Calculated properties

| compound | system | functional | remark | electron drift mobility in the field direction from Monte Carlo simulation [cm2/V·s] |
|---|---|---|---|---|
| chalcopyrite BeSiAs2 | bands: hse06, direction: fastest, kelvin: 300, field: 100, length: 50, screening: 0.0192 | ensemble Monte Carlo (on r²SCAN's valleys corrected by HSE06, with an input set by hand) | with an input chosen by hand | 530 |